Calculated properties

With r2SCAN meta-GGA, we obtain for CrRu2MgZn (Pmmn, #59) a density of states within about 0.4 eV of the Fermi energy of 0.673 states/eV per atom.
With r²SCAN+rVV10, we obtain for the (100) surface of Ga2Te5 (I4/m) (ending in Te over Te and Ga2Te, from the bulk band edges) an E_vac − E_VBM of 5.76 eV.
With r²SCAN with spin–orbit coupling, we obtain for VIrGa (Cmcm, #63) a μ_orb of V (spins ∥ b) of 0.033 Bohr magnetons and an orbital moment of V for c-axis magnetisation of -0.003 Bohr magnetons.
With r²SCAN+U, we obtain for Cu2MgO3 (Cmmm, #65) a ΔEf of -1.31 eV atom⁻¹.
Calculations on Pb2BiInS5 (Cmc2_1, #36) with r²SCAN+rVV10 yield a direction-averaged hole mass mh (harmonic mean) of 0.516 m0.
With r2SCAN meta-GGA, we obtain for V3PdCu (I4mm, #107) a C11 of 193 GPa, a C12 of 146 GPa, a C13 of 131 GPa, a C33 of 234 GPa, a C44 of 78.2 GPa and a C66 of 89.5 GPa.
Calculations on CuAu-ordered GaAlAs2 (P-4m2) with r2SCAN meta-GGA yield a dNN(Al–As) of 2.45 Å and a dNN(Ga–As) of 2.46 Å.
Calculations on AgIn3Sb2Te2 (P-4m2, #115) (temperature: 300, mass of: Ag, mass: 63.5) with Boltzmann equation in r²SCAN+rVV10, with Ag's mass set to 63.5 (remark: without scattering by electrons) yield a r2SCAN lattice thermal conductivity κ_lat in the b direction at 300 K from the Boltzmann transport equation with one element's mass altered of 3.71 W m-1 K-1 and a c-axis lattice thermal conductivity at 300 K from the Boltzmann transport equation in r2SCAN with the atomic mass of one element altered of 2.34 W m-1 K-1.
Calculations on S_N in cubic Si3N4 (in the growth that favours it most) with r²SCAN with HSE06 band edges yield a formation energy for EF in the middle of the band gap of 3.45 eV.
Calculations on TaPt2SSe5 (P3m1, #156) with HISS+SOC yield a density of states within about 0.2 eV of the Fermi energy of 0.195 states/eV per atom.
Calculations on La3Fe13B2 (P6/mmm, #191) with r2SCAN meta-GGA yield a μ0M of 1.30 T and a spin polarization at EF of -47 %.
Calculations on c-TiS2 with r2SCAN meta-GGA yield a modulus of the sulfur nuclear quadrupole coupling e²Qq/h of 2.43 MHz and a highest S NQR frequency of 1.21 MHz.